Q: What does r2SCAN give for orthorhombic Mg2RuSc3 (Cmmm, #65)?
A: The ρ × λ (worst axis) is 41.3 ×10⁻¹⁶ Ω m².

Q: What does r2SCAN give for monoclinic Ag5Ga6Zn (C2/m, #12)?
A: The ρ × λ (worst axis) is 12.5 ×10⁻¹⁶ Ω m².

Q: What does r²SCAN+rVV10 give for orthorhombic Ge2Sb2Y5 (Cmce, #64)?
A: The ρ × λ (worst axis) is 42.4 ×10⁻¹⁶ Ω m².

Task: estimate the r²SCAN+rVV10 result for monoclinic PaS6Sc2Tl3 (C2/m, #12).
Answer: ρ × λ (worst axis) 127 ×10⁻¹⁶ Ω m² and current spin polarisation P -4 %

Q: What does r2SCAN give for tetragonal AuPt6W (P4/mmm, #123)?
A: The ρ × λ (worst axis) is 24.5 ×10⁻¹⁶ Ω m².

Q: What does r2SCAN give for monoclinic As4CoNi (P2/m, #10)?
A: The ρ × λ (worst axis) is 43.3 ×10⁻¹⁶ Ω m².

Q: What does r2SCAN give for orthorhombic ordered W0.0625Mo0.9375 (Cmmm, #65)?
A: The ρ × λ (worst axis) is 6.98 ×10⁻¹⁶ Ω m².

Q: What does r2SCAN give for monoclinic Au5Cu2Zn5 (C2/m, #12)?
A: The ρ × λ (worst axis) is 11.4 ×10⁻¹⁶ Ω m².

Task: estimate the r2SCAN result for orthorhombic GaMg6Zn5 (Cmmm, #65).
Answer: ρ × λ (worst axis) 9.87 ×10⁻¹⁶ Ω m²

Q: What does r2SCAN give for orthorhombic Ga9Y3Zn2 (Immm, #71)?
A: The ρ × λ (worst axis) is 23.3 ×10⁻¹⁶ Ω m².

Task: estimate the r2SCAN result for tetragonal Ga3Pd12Ta (P4/mmm, #123).
Answer: ρ × λ (worst axis) 25.9 ×10⁻¹⁶ Ω m²

Task: estimate the r2SCAN result for orthorhombic GePtTe (Pmn21, #31).
Answer: ρ × λ (worst axis) 94.0 ×10⁻¹⁶ Ω m²

Task: estimate the r2SCAN result for tetragonal FeMn2NNi (P4/mmm, #123).
Answer: ρ × λ (worst axis) 17.5 ×10⁻¹⁶ Ω m² and current spin polarisation P 10 %

Task: estimate the r2SCAN result for tetragonal Ga4Ru5W (P4/mmm, #123).
Answer: ρ × λ (worst axis) 27.4 ×10⁻¹⁶ Ω m²

Task: estimate the r2SCAN result for rhombohedral Ca3Ga2Pt7 (R-3m, #166).
Answer: ρ × λ (worst axis) 29.1 ×10⁻¹⁶ Ω m²

Task: estimate the r2SCAN result for monoclinic Ir5La8Sr (C2/m, #12).
Answer: ρ × λ (worst axis) 41.7 ×10⁻¹⁶ Ω m²

Q: What does r2SCAN give for tetragonal MgPd12Pt3 (P4/mmm, #123)?
A: The ρ × λ (worst axis) is 14.6 ×10⁻¹⁶ Ω m² and the current spin polarisation P is 16 %.

Q: What does r2SCAN give for orthorhombic Au6GeMg5 (Cmmm, #65)?
A: The ρ × λ (worst axis) is 14.9 ×10⁻¹⁶ Ω m².

Task: estimate the r2SCAN result for monoclinic Pd2SnY (P21/m, #11).
Answer: ρ × λ (worst axis) 17.7 ×10⁻¹⁶ Ω m²

Q: What does r²SCAN+rVV10 give for tetragonal As2La2Y (P4/mbm, #127)?
A: The ρ × λ (worst axis) is 29.9 ×10⁻¹⁶ Ω m² and the current spin polarisation P is 12 %.

Q: What does r2SCAN give for tetragonal B2MnMo4Si (I4/mcm, #140)?
A: The ρ × λ (worst axis) is 20.0 ×10⁻¹⁶ Ω m².

Task: estimate the r2SCAN result for HfNiAu (Cmcm).
Answer: ρ × λ (worst axis) 20.8 ×10⁻¹⁶ Ω m²

Task: estimate the r2SCAN result for orthorhombic Au2Pd5V (Pbam, #55).
Answer: ρ × λ (worst axis) 21.2 ×10⁻¹⁶ Ω m² and current spin polarisation P -15 %

Task: estimate the r2SCAN result for tetragonal ordered Hf0.5Zr1.5Cu (P4/mmm, #123).
Answer: ρ × λ (worst axis) 20.3 ×10⁻¹⁶ Ω m² and current spin polarisation P -12 %